Simulation summary

Crystal & Symmetry & System & Functional & Remark & Result \\
\hline
fluorite CaF2 & - & H_i–V_Ca & r2SCAN meta-GGA & the host may rearrange around v_Ca–H_i(+1); the host may rearrange around v_Ca(0) & binding energy (positive means attraction) for V_Ca^0 + H_i^+ → (V_Ca-H_i)^+ 1.37 eV \\
bixbyite In2O3 & Ia-3 & Zn_In–W_In & HSE06 hybrid DFT & - & binding energy (positive means attraction) for E_F = E_v + E_g/2 1.46 eV; binding energy (positive means attraction) for n-type limit, E_F = E_c 1.46 eV; binding energy (positive means attraction) for neutral defects 3.25 eV \\
monoclinic HfO2 & P2_1/c & N_O–Lu_Hf & PBE0 & the host may rearrange around Lu_Hf–N_O(+4); N_O(+5) may not be converged & binding energy (positive means attraction) for Lu_Hf^- + N_O^5+ → (Lu_Hf-N_O)^4+ 1.33 eV \\
m-O2Zr & - & Ta_Zr–Al_Zr & PBE0 & the host may rearrange around Al_Zr–Ta_Zr(+2); the host may rearrange around Al_Zr(+1) & binding energy (positive means attraction) for Al_Zr^+ + Ta_Zr^+ → (Al_Zr-Ta_Zr)^2+ -0.02 eV \\